HISS run on In4Sn3PbTe4 (indium tin lead telluride) (Pm), in the In4PbGe3Te4 lattice finished: calculated minimum vertical band gap = 0.449 eV